At the r2SCAN level, Sc₅IrPt₂ intermetallic [Pbam, No. 55] shows an interband ε2 (0.5 eV) of 58, an interband ε2 (0.75 eV) of 39, an interband ε2 (1 eV) of 30, an interband ε2 (1.25 eV) of 28, an interband ε2 (1.5 eV) of 26 and an interband ε2 (2 eV) of 17. At the r2SCAN level, TiNbMoGa intermetallic [P4mm, No. 99] shows an interband ε2 (3 eV) of 22 and an interband ε2 (5 eV) of 13. At the r2SCAN level, La2Rh2PtSi3 [Amm2] shows an interband ε2 (0.5 eV) of 62, an interband ε2 (0.75 eV) of 45, an interband ε2 (1 eV) of 29, an interband ε2 (1.25 eV) of 25, an interband ε2 (1.5 eV) of 20 and an interband ε2 (2 eV) of 14. According to r2SCAN, PtCu2Au [P4/mmm] has an interband ε2 (0.5 eV) of 35, an interband ε2 (0.75 eV) of 34, an interband ε2 (1 eV) of 29, an interband ε2 (1.25 eV) of 24, an interband ε2 (1.5 eV) of 21 and an interband ε2 (2 eV) of 17. At the r2SCAN+rVV10 level, strontium gold antimonide (Sr₄AuSb₂) [R-3m, No. 166] shows an interband ε2 (3 eV) of 18 and an interband ε2 (5 eV) of 4.5. According to r2SCAN, Sc₂SbSe [P-6m2, No. 187] has an interband ε2 (3 eV) of 9.0 and an interband ε2 (5 eV) of 8.2. According to r2SCAN+rVV10, SrCaMg₂Bi₄ intermetallic [I4mm, No. 107] has an interband ε2 (0.5 eV) of 7.4, an interband ε2 (0.75 eV) of 6.3, an interband ε2 (1 eV) of 4.0, an interband ε2 (1.25 eV) of 2.5, an interband ε2 (1.5 eV) of 2.4 and an interband ε2 (2 eV) of 4.3. At the r2SCAN+U level, PbFe(BO₃)₂ [R-3, No. 148] shows an interband ε2 (3 eV) of 2.9 and an interband ε2 (5 eV) of 2.4. According to r2SCAN, Mg3SnN [Pm-3m] has an interband ε2 (3 eV) of 9.4 and an interband ε2 (5 eV) of 11. At the r2SCAN level, MoCr [Imma] shows an interband ε2 (3 eV) of 28 and an interband ε2 (5 eV) of 15. According to r2SCAN, Ba₂Pd₃Au intermetallic [R-3m, No. 166] has an interband ε2 (3 eV) of 12 and an interband ε2 (5 eV) of 5.6. At the r2SCAN level, SrAg₅Al₇ intermetallic [Imm2, No. 44] shows an interband ε2 (3 eV) of 16 and an interband ε2 (5 eV) of 3.5. According to r2SCAN, calcium copper indium silicide (Ca₃CuIn₃Si₂) [P-62m, No. 189] has an interband ε2 (3 eV) of 14 and an interband ε2 (5 eV) of 5.0. At the r2SCAN level, tantalum molybdenum boride (Ta₂MoB₂) [P4/mbm, No. 127] shows an interband ε2 (0.5 eV) of 46, an interband ε2 (0.75 eV) of 43, an interband ε2 (1 eV) of 46, an interband ε2 (1.25 eV) of 41, an interband ε2 (1.5 eV) of 32 and an interband ε2 (2 eV) of 24. At the r2SCAN level, Y₃Ru₂Ag intermetallic [P4/mmm, No. 123] shows an interband ε2 (3 eV) of 9.4 and an interband ε2 (5 eV) of 8.3. At the r2SCAN level, BaIr intermetallic [P6₃/mmc, No. 194] shows an interband ε2 (0.5 eV) of 7.2, an interband ε2 (0.75 eV) of 5.6, an interband ε2 (1 eV) of 4.4, an interband ε2 (1.25 eV) of 6.6, an interband ε2 (1.5 eV) of 19 and an interband ε2 (2 eV) of 8.4.